Task: estimate the r2SCAN result for the HfOZr3(0001) surface [R-3].
Answer: surface energy 1.90 J/m²

Task: estimate the r2SCAN result for Sc2CS [R-3m].
Answer: states at the Fermi level 0.028 per eV per atom